Simulation summary

| formula | space group | system | method | remark | result | measured |
|---|---|---|---|---|---|---|
| BaSrMgZn | F-43m | - | r²SCAN | - | Ba–Zn nearest-neighbor distance 3.59 Å; Sr–Mg nearest-neighbor distance 3.59 Å | - |
| NiPtHfO₆ | P4₂nm | - | r²SCAN+U shifted to the HSE06 gap | - | refractive index at 589 nm (E ⊥ c) 1.40; refractive index at 589 nm for light polarized along c 1.66 | - |
| SrCaAgInAs2H2 | Pmna | - | HSE | - | computed lowest direct bandgap 1.58 eV | - |
| Lu₈Bi₇SbO₃₂ | C2 | - | r²SCANh | - | computed band-gap energy 2.10 eV | - |
| PdCrS₂ | P6₃/mmc | - | r²SCAN | - | EFG V_zz (Cr) -0.68 ×10²¹ V/m²; quadrupole asymmetry parameter for chromium 0.26; magnitude of e²qQ/h at the Cr site 2.47 MHz; highest ν_NQR(Cr) 1.25 MHz; EFG V_zz (S) -1.49 ×10²¹ V/m²; quadrupole asymmetry parameter for sulfur 0.02 | - |
| Li₂CdSiS₄ | Pmn2₁ | - | r²SCAN | - | percentage change in lattice constant a for a volume change of 1% 0.24; percentage b-axis strain at 1% volumetric strain 0.45; linear strain along c (%) per 1% increase in volume 0.31 | - |
| ordered Cd₀.₅Zn₀.₅Se₀.₅S₀.₅ | P3m1 | n-type carriers | HSE06 + SOC | - | max. power factor/τ (T = 300 K) 1.6 ×10¹⁰ W/(m K² s); max. power factor/τ (T = 600 K) 4.3 ×10¹⁰ W/(m K² s); max. power factor/τ (T = 900 K) 7.8 ×10¹⁰ W/(m K² s) | - |
| YMoB₄ | Pbam | - | r²SCAN + SOC | The undoped crystal's own electrons and holes change the coefficient by 10 μV/K or more up to 10¹⁸ per cm³ at 300 K, up to 10¹⁹ at 600 K and up to 10²⁰ at 900 K, and the second set's often at heavier doping and lower temperature too. Those values, of which some even have their sign reversed, hang on the gap, and on giving electrons and holes the same relaxation time. r2SCAN usually makes a gap too narrow. HSE06 gives these bands a gap of 0.54 eV | Seebeck coefficient along c at zero doping and T = 300 K 280 uV/K; Seebeck coefficient along c at zero doping and T = 600 K 169 uV/K; Seebeck coefficient along c at zero doping and T = 900 K 113 uV/K | - |
| Sc₂Cu₄Ga₃ | Cmce | - | r²SCAN | - | PDOS(E_F) of scandium 3d orbitals per eV per atom of Sc 1.04; PDOS(E_F) of copper 3d orbitals per eV per atom of Cu 0.12; PDOS(E_F) of gallium 4s orbitals per eV per atom of Ga 0.043; PDOS(E_F) of gallium 4p orbitals per eV per atom of Ga 0.39 | - |
| AgAu₄In | Cmmm | - | r²SCAN | elastically unstable | elastic modulus c44 31.2 GPa; elastic modulus c55 -3.2 GPa; elastic modulus c66 27.2 GPa | - |
| PtCuAg₂ | P4mm | - | r²SCAN | - | Pt–Cu nearest-neighbor distance 2.59 Å; Cu–Ag nearest-neighbor distance 2.69 Å; nearest-neighbour Ag–Ag distance 2.84 Å | - |
| Sr₄Ta₂O₉ | P6₃/m | Ta_Sr defect, Wyckoff position 2b at (0, 0, 0), most favourable chemical potential limit for the defect | r²SCAN with HSE06 band edges | From another starting structure this defect rearranged the whole cell, so a lower form exists, its energies are upper limits, and its levels may be wrong | defect formation energy at the valence band maximum (q = +3) -9.56 eV; defect formation energy at the valence band maximum (q = +2) -5.35 eV; defect formation energy at the valence band maximum (q = 0) 4.01 eV; defect formation energy at the valence band maximum (q = -1) 8.99 eV; defect formation energy at the valence band maximum (q = -2) 14.65 eV | - |
| WMo₂S₄Te₂ | Cm | - | r²SCAN+D3(BJ) | without LO-TO splitting | maximum zone-center phonon frequency (no LO-TO splitting) 430 1/cm | - |
| YMgSi2 | Pnma | - | r²SCAN | - | volume 19.8 Å^3/atom | - |
| La2Be2GeO7 | P-421m | - | r²SCAN | - | mean phonon frequency ⟨ω⟩ for La atoms 141 1/cm; mean phonon frequency ⟨ω⟩ for Be atoms 643 1/cm; mean phonon frequency ⟨ω⟩ for Ge atoms 306 1/cm; mean phonon frequency ⟨ω⟩ for O atoms 448 1/cm | - |
| LaAsTe | Pnma | (102) surface, outermost layer half a layer of As, subsurface As, from the bulk band edges | HSE | - | surface ionisation energy 5.17 eV | - |
| Ti₄Ta₂Mo | P-1 | - | r²SCAN | - | elastic modulus c44 35.3 GPa; elastic modulus c55 23.8 GPa; elastic modulus c66 26.1 GPa; elastic modulus c14 -1.7 GPa; elastic modulus c15 3.6 GPa; elastic modulus c16 -6.5 GPa | - |
| La₅In₂Sn | I4/mcm | - | r²SCAN | - | K_0 42 GPa | - |
| V₂H in contact with 4H-SiC (000-1) | - | - | r²SCAN with HSE06 band edges | this method failed its lab check | n-type Schottky barrier height 1.08 eV; p-type Schottky barrier height 2.06 eV | - |
| Fe₂VAl | P4/mmm | - | r²SCAN | - | ε′(633 nm) 17; imaginary permittivity ε″ at 633 nm 39 | - |
| disodium molybdate | Fd-3m | - | HSE | - | computed lowest direct bandgap 6.01 eV; computed band gap in the presence of spin-orbit coupling 5.98 eV | optical gap 4.57 eV (absorption edge from [F(R)hv]^2 plot, UV-Vis diffuse reflectance) |
| K₃(B₁₂H₁₂)I | R-3m | - | r²SCAN | - | ratio of bulk to shear moduli (K/G) 1.70; longitudinal wave velocity 3.91 km s⁻¹; S-wave velocity V_S 2.25 km s⁻¹; average sound velocity 2.49 km s⁻¹; θ_D 324 K; lower limit of lattice thermal conductivity 0.89 W m-1 K-1 | - |
| CuNbO₃ | C2/m | - | r²SCANh | - | electronic part of the relative permittivity (ε_el) 5.05; wavenumber of the lowest optical phonon at the Γ point 40 1/cm; ω_max(Γ) with LO–TO splitting 950 1/cm | - |
| a-Al₀.₆₂B₀.₃₈O₀.₆₁₄N₀.₅₉ | - | - | r²SCAN+rVV10 | a learned potential made the glass | density 2.773 g cm⁻³; Young's modulus (Y) 163.600 GPa; average number of nearest neighbors per cation 3.795; average nearest-neighbor bond length 1.728 Å; energy of formation ΔE_f -2.022 eV per atom | - |